Ce1 H6 Rb1 Ru1 [F$\bar{4}$3m, no. 216] / DFT-r2SCAN / depth of the opposite-spin valence-band top below the VBM 0.49 eV
BiAl0.75Sc0.25O3/AgTaO3 on SrTiO3(001) / a dielectric-dependent hybrid with spin–orbit coupling (remark: this method failed a lab check: barrier for electrons) / conduction band offset of AgTaO$_3$ with respect to BiAl$_{0.75}$Sc$_{0.25}$O$_3$ 0.262 eV
Mn1 O6 Y2 Zn1 [P2$_1$/c, no. 14], at 600 K / r²SCAN+U / phonon thermal conductivity in the a direction inside one 100 nm grain 2.3 W m⁻¹ K⁻¹ / lattice thermal conductivity κ$_L$ of an individual 100 nm crystallite along the b axis 2.3 W m⁻¹ K⁻¹ / κ$_L$ ∥ c (within one 100 nm grain) 2.4 W m⁻¹ K⁻¹
Pm$\bar{3}$m YAg(110)/P4/nmm WO$_3$(001) stack / r²SCAN+rVV10 (remark: this method failed a lab check: work of separation) / work per unit area to separate the interface into two free surfaces 3.04 J/m2
α-CsCl / DFT-HSE06 / compression modulus 16 GPa; vs experimental value: bulk modulus 17.4 GPa (shock wave)
ordered Hf$_{0.5}$Ti$_{0.5}$O$_2$ [P2/c, no. 13] / DFT-r2SCAN / shear modulus G 86 GPa / tensile modulus 225 GPa
Ca2 O5 W1 [C2, no. 5] / DFT-r2SCAN / NN W–O separation 1.79 Å / NN Ca–O separation 2.26 Å
Br5 C1 La3 [C2/c, no. 15] / r²SCAN+rVV10 / energy above the convex hull 0.0 meV per atom / cohesion energy 4.99 eV atom⁻¹ / ρ$_{calc}$ 5.11 g cm⁻³
H1 Se1 Y1 [P$\bar{6}$m2, no. 187], hole-type charge carriers / r²SCAN with spin–orbit coupling / thermopower at 600 K for a doping level of 1e+18 cm⁻³ 440 μV K⁻¹ / thermopower at 600 K for a doping level of 1e+19 cm⁻³ 247 μV K⁻¹ / thermopower at 600 K for a doping level of 1e+20 cm⁻³ 93 μV K⁻¹
S1 Se1 Si1 [Ima2, no. 46] / HSE06+BSE / lowest direct exciton binding energy 1.074 eV / n at 589 nm including e–h interaction 2.241
Au1 Tl1 Zr1 [P4/nmm, no. 129] / DFT-r2SCAN / ρ$_{calc}$ 12.35 g cm⁻³ / signed distance to the hull of all other phases (positive above) 145 meV per atom / cohesion energy 3.99 eV atom⁻¹ / total DOS at the Fermi energy 0.32 per eV per atom
Ge4P3 [R-3m] / r²SCAN+rVV10 / compression modulus 69 GPa